{"compound": "CaPdCoP2", "space_group": "I-4m2", "method": "PET-OMat-S (machine-learned potential)", "unit-cell volume [Å³]": 155.8, "number of atoms in the cell": 10, "volume per atom [Å³]": 15.58}
{"compound": "LaMo₂Ge₂C", "space_group": "P4/mmm, no. 123", "method": "HSE12s", "cell volume V (Z = 1) [Å³]": 100.2}
{"compound": "InNaO", "space_group": "P4/mmm, no. 123", "method": "DFT-r2SCAN", "unit-cell volume (3 atoms) [Å³]": 49.28, "volume per atom [Å³]": 16.43}
{"compound": "Ga13C2", "space_group": "R-3m", "method": "PET-MAD-S 1.6 (machine-learned potential)", "volume of the unit cell (hexagonal axes, 45 atoms) [Å³]": 876.8}
{"compound": "NiAl₃", "space_group": "R-3m, no. 166", "method": "SevenNet-l3i5 (machine-learned potential)", "unit cell volume (hexagonal axes) [Å³]": 172.7, "number of atoms in the cell": 12}
{"compound": "Ni₂PF", "space_group": "P3m1, no. 156", "method": "DFT-PBEsol", "cell volume V [Å³]": 47.33, "number of atoms in the cell": 4}
{"compound": "Fe₄SiGe₃", "space_group": "Im-3m, no. 229", "method": "PET-OMat-S (machine-learned potential)", "unit cell volume [Å³]": 186.0, "number of formula units Z": 2, "volume per atom [Å³]": 11.62}
{"compound": "CaF₂", "space_group": "P4₂/mnm, no. 136", "method": "PET-OMat-S+D3(BJ) (machine-learned potential)", "volume of the conventional unit cell (6 atoms) [Å³]": 96.64}
{"compound": "ZnAg₂TiS₄", "space_group": "I-4, no. 82", "method": "DFT-PBEsol", "volume of the unit cell (16 atoms) [Å³]": 336.4}
{"compound": "KLaP2Se6", "space_group": "P21", "method": "r²SCAN+rVV10", "unit cell volume [Å³]": 543.4, "number of atoms in the cell": 20, "volume per atom [Å³]": 27.17}
{"compound": "GaAl₂PAs₂", "space_group": "P3m1, no. 156", "method": "DFT-PBEsol", "unit-cell volume (Z = 1) [Å³]": 132.0}
{"compound": "BaIn₄P₄", "space_group": "P-3m1, no. 164", "method": "DFT-r2SCAN", "unit cell volume (9 atoms) [Å³]": 244.5}